Computed values

Compound & Symmetry & System & Method & Result \\
\hline
Ag2Rb2SeTe & P-6m2 & - & vdW-DF3-opt2 & lowest optical phonon at the zone centre (negative if imaginary) 40.84 cm⁻¹ \\
Ga3Sc5 & P63/mcm & - & AM05 & net magnetic moment 0.0 μB/atom \\
IrZr & P4/mmm & - & PET-OMat-S (machine-learned potential) & bulk modulus 182 GPa \\
InCo2Y6 & Immm & - & GGA-PBEsol & density 5.81 g/cm³; energy above competing phases 5 meV/atom; states at Fermi level 0.74 per eV per atom \\
Zn3Au5 & Immm & - & r²SCAN & states at Fermi level with spin-orbit coupling 0.28 per eV per atom \\
ScCaCsF6 & Imma & - & r2SCAN shifted to the HSE06 gap & refractive index at 589 nm (along a) 1.43; refractive index at 589 nm (along b) 1.45; refractive index at 589 nm (along c) 1.44 \\
CuFeLa3 & C2/m & - & r²SCAN & nearest neighbours (Fe–Fe) 2.39 Å; nearest neighbours (Cu–Cu) 2.69 Å; nearest neighbours (La–Cu) 2.93 Å; nearest neighbours (La–Fe) 2.95 Å \\
Mo2W2SSe7 & P3m1 & - & rVV10 & lowest optical phonon at the zone centre (negative if imaginary) 14.50 cm⁻¹ \\
NaSe & R3m & - & PET-MAD-S 1.6 (machine-learned potential) & volume 26 Å³/atom \\
CuZn2CoMg2 & C2/m & - & vdW-DF3-opt2 & density of states within about 0.2 eV of the Fermi level 0.438 states/eV per atom \\
tetragonal AlInAs2 (001) [zincblende (100)]/monoclinic V2Se9 (110) interface & - & - & r2SCAN+rVV10 with HSE06 band edges & valence offset (film less substrate) 0.29 eV; conduction offset (film less substrate) 0.15 eV \\
P63/mcm Hf5Si3(10-11) on I-42d AgGaTe2(101) & - & - & r2SCAN+rVV10 & shortest distance across 2.42 Å; interface dipole -0.701 eV \\
I41/amd HfSiO4(110) on Cmc21 Al4CO4(010) & - & - & r2SCAN+rVV10 & work of separation 1.13 J/m²; shortest distance across 1.86 Å; interface dipole 0.757 eV \\
TcCs2F6 & P-3m1 & - & r²SCAN & elastic constant (C11) 47.2 GPa; elastic constant (C12) 20.5 GPa; elastic constant (C13) 16.9 GPa; elastic constant (C33) 32.0 GPa; elastic constant (C44) 12.9 GPa; elastic constant (C14) -3.5 GPa \\
Zn5HgSe3Te3 & P3m1 & +6.75% shear strain between [11-20] and [1-100] & PET-MAD-S 1.6 (machine-learned potential) & energy relative to the unstrained cell 8.541 meV/atom; shear stress 1.506 GPa \\
CsCl-type AuHo & - & - & r²SCAN & unscreened plasma energy of free electrons 5.69 eV; lowest plasmon 11.61 eV; plasmonic quality −ε1/ε2 at 633 nm 0.96; sunlight absorbed by an opaque piece 36 %; daylight through a 10 nm film 54 %; mean interband ε2 from 800 to 2500 nm 30 \\